FeSc₂CaSe₆ [R-3] | PBEsol (remark: another spin order may be lower) | net magnetic moment 1.78 μB/formula unit